DFT results

| crystal | symmetry | functional | volume of the unit cell (Z = 4) [Å³] |
|---|---|---|---|
| Al2NbVTe6 (aluminum niobium vanadium telluride) | C2/m | r²SCAN+rVV10 | 1148 |